Ca2Rh3IrGa4 (No. 115)
functional: DFT (r2SCAN)
electrons per atom (filled shells, Rh 4d): 8.5
band centre from the Fermi level (filled shells, Rh 4d): -2.34 eV
electrons per atom (filled shells, Ir 5d): 8.2
band centre from the Fermi level (filled shells, Ir 5d): -2.39 eV
electrons per atom (filled shells, Ga 4s): 1.2
band centre from the Fermi level (filled shells, Ga 4s): -6.83 eV